r²SCAN run on monoclinic Ba₂Au₆InGe in C2/m finished: unscreened Drude plasma energy = 3.72 eV, smallest eigenvalue of the unscreened plasma frequency tensor = 2.77 eV, lowest plasmon frequency = 9.22 eV, localized surface plasmon resonance quality factor −ε1/ε2 at 633 nm = 0.57, total solar absorptance of an opaque surface = 35 %, T_vis of a 10 nm film = 33 %
HSE06 run on RbScZr2O6 in P-31m finished: calculated direct band gap = 6.00 eV